Compound, Space group, Case, Theory, Remark, Highest phonon wavenumber at q = 0 (without LO–TO splitting) [cm-1]
LuSBr, Pmmn, on the lattice of TbSBr, rVV10, without LO-TO splitting, 283